Simulation summary

r2SCAN meta-GGA predicts that kappa-phase Hf₉Mo₄Si(101̄1) (a half layer of Mo termination above Hf) has a surface energy of 2.32 J/m².